| Crystal | Space group | Method | Result |
|---|---|---|---|
| SrNiCr2O8 | No. 148 | r2SCAN+U | average spin moment ms per Ni site including the moments it induces 2 Bohr magnetons |
| RbCuMoCl6 | No. 5 | r2SCAN+U+rVV10 | average spin moment ms per Cu site including the moments it induces 1 Bohr magnetons; average spin moment ms per Mo site including the moments it induces 3 Bohr magnetons |
| TaMnP | No. 189 | r2SCAN | average spin moment ms per Mn site including the moments it induces 2.26 Bohr magnetons |
| RbFe2AuCl8 | P-1 | r2SCAN+U+rVV10 | average spin moment ms per Fe site including the moments it induces 5 Bohr magnetons |